Simulation summary

r²SCAN+rVV10 with HSE06 band edges gives YCuO2(11-22) grown on AlSb(100) an E_v(YCuO2) - E_v(AlSb) of -1.64 eV and an E_c(YCuO2) - E_c(AlSb) of 0.74 eV.

r²SCAN+rVV10 with HSE06 band edges predicts that AgIn5Se8(001) grown on HgF2(110) has an E_v(AgIn5Se8) - E_v(HgF2) of 1.86 eV and an E_c(AgIn5Se8) - E_c(HgF2) of 0.556 eV.